DFT results

SnSiGe2 (space group P-4m2) | PET-MAD-S 1.6 (machine-learned potential) | unit cell volume 99.48 Å³ | number of formula units Z 1